Li₂Sr₃Nb₄O₁₃ (lithium strontium niobium oxide) (space group I4/mmm) by r2SCAN+rVV10 → polarization-dependent reflectance difference (633 nm) 2 points
SrLaC₄ (strontium lanthanum carbide) (space group P2/c) by DFT (r2SCAN) → polarization-dependent reflectance difference (633 nm) 32 points, ⟨ε2^inter⟩ (λ = 800–2500 nm) 6.7, mean absorption cross section per unit volume of a small sphere in water at wavelengths from 700 to 1350 nm 36.6 μm² per μm³, mean absorption cross section per unit volume of a small sphere in water at wavelengths from 400 to 700 nm 11.2 μm² per μm³